Simulation summary

| Crystal | Space group | Functional | Average bond length from Co to its 12 closest atoms [Å] |
|---|---|---|---|
| Ni3AgCoCuSn2 | Pm | DFT (PBEsol) | 2.680 |